When R-3m Ti5Al2C3(0001) on P42/mnm TiO2(101) is calculated with r2SCAN+rVV10 with HSE06 band edges (remark: this method failed a lab check: a barrier's change between two metals on one substrate), the Schottky barrier to the conduction band is 0.42 eV and the Schottky barrier to the valence band is 2.95 eV.
We ran r2SCAN+rVV10 with HSE06 band edges on a Sb₂Te (0001) (P-3m1)/CaF₂ (111) (Fm-3m) Schottky contact (remark: this method failed a lab check: a barrier's change between two metals on one substrate) and found that its Schottky barrier to the conduction band is 4.57 eV and its Schottky barrier to the valence band is 4.92 eV.
We ran r2SCAN+rVV10 with HSE06 band edges on Ir(001) on PbO(001) (litharge structure) and found that its Schottky barrier to the conduction band is 0.84 eV.
When Ti5Si3 on Si(001), with segregated Sr is calculated with r2SCAN with HSE06 band edges (remark: this method failed its lab check), the Schottky barrier to the conduction band is 0.19 eV and the Schottky barrier to the valence band is 0.93 eV.